Within r2SCAN meta-GGA, CuIn2V (P4/mmm, tetragonal) is found to have a cell volume V (Z = 1) of 67.49 Å³.
Ca2Y2Mn2O9 (P321) was studied in HSE06 hybrid DFT, where its volume of the conventional unit cell equals 538.6 Å³ and its number of atoms in the cell equals 45.
MnTe2Zn (P-4m2, tetragonal) was studied in DFT (PBEsol), where its volume of the unit cell equals 113.4 Å³ and its number of atoms in the cell equals 4.
Within rev-vdW-DF2, HfSnS2Se2 (Pm) is found to have a unit cell volume of 147.8 Å³ and a number of formula units Z of 1.